Simulation summary

optB88-vdW gives SbTaCl8 in Cmmm (at 1 GPa) a hole mass (harmonic mean over directions) of 1.127 m_e. GGA-PBEsol gives wurtzite aluminium arsenide in P6₃mc, #186 a hole mass (harmonic mean over directions) of 0.283 m_e, a shear modulus (Hill average) of 37.99 GPa, a Young's modulus (Hill average) of 96.97 GPa, an elastic constant C11 of 128.2 GPa and an elastic constant C12 of 50.65 GPa. As measured, AlAs (F-43m) has a shear modulus of 42.4 GPa and a Young's modulus of 116 GPa. r²SCAN gives cubic trilithium antimonide (shear strain of +5.4% between the [001] and [110] directions) a hole mass (harmonic mean over directions) of 0.306 m_e, an energy relative to the unstrained cell of 8.836 meV/atom and a shear stress of 2.783 GPa. MS2 predicts that MgHgS2 in P-4m2 has a hole mass (harmonic mean over directions) of 0.426 m_e. r2SCAN+rVV10 gives orthorhombic Sc₄Li₁₂SO₁₁ in Amm2, #38 (remark: doubtful) a hole mass (harmonic mean over directions) of 0.825 m_e. GGA-PBEsol predicts that monoclinic AgSc₂KS₄ in P2/m, #10 (keeping the KSc₂AgSe₄ lattice) has a hole mass (harmonic mean over directions) of 0.499 m_e. LAK predicts that Mg2SiO4 in Fd-3m (remark: doubtful) has a hole mass (harmonic mean over directions) of 2.758 m_e. DFT-LDA gives lithium fluoride (at 3 gigapascals) (remark: doubtful: the pseudopotential, basis or grid may have caused an error) a hole mass (harmonic mean over directions) of 2.532 m_e. GGA-PBEsol predicts that tetragonal Al₄AsSb₃ in P4̄m2, #115 has a hole mass (harmonic mean over directions) of 0.181 m_e, a shear modulus (Hill average) of 30.64 GPa, a Young's modulus (Hill average) of 78.07 GPa, an elastic constant C11 of 104.7 GPa and an elastic constant C12 of 25.27 GPa. GLLB-SC predicts that Ca2MgC3N6 in C2/m has a hole mass (harmonic mean over directions) of 1.075 m_e. WC predicts that B4N3P in Cm has a hole mass (harmonic mean over directions) of 0.347 m_e. AM05 predicts that monoclinic Si₅GeN₈ in Cc, #9 (shear strain of +2.25% between the [001] and [010] directions) (remark: doubtful) has a hole mass (harmonic mean over directions) of 1.387 m_e. DFT-LDA gives marcasite-type osmium diantimonide a hole mass (harmonic mean over directions) of 0.428 m_e. TPSS predicts that monoclinic PbS₂O₅ in P2₁/c, #14 (biaxial ε∥ = +3%, (001) plane) has a hole mass (harmonic mean over directions) of 1.747 m_e. PBE+D3 predicts that rhombohedral In₃AlSbP₃ in R3m, #160 has a hole mass (harmonic mean over directions) of 0.127 m_e. GLLB-SC gives wurtzite AlN in P63mc (+2% biaxial strain in the (0001) plane) a hole mass (harmonic mean over directions) of 0.674 m_e.